Computed values

KCuBi2O2Se2 (P-4m2) / r²SCAN / unit cell volume (8 atoms): 161.4 Å³